DFT results

Calculations on CaCl2-type VO2 (Pnnm) with PET-OMat-S (machine-learned potential) (remark: doubtful: it relaxed to a cell whose proportions differ from the given one's by over 8%) yield a conventional cell volume (Z = 2) of 61.81 Å³.